intermetallic FeCo₄Cu₃ in Pmmm, #47 by PBEsol -> longest distance from Fe to its first shell of neighbours 2.500 Å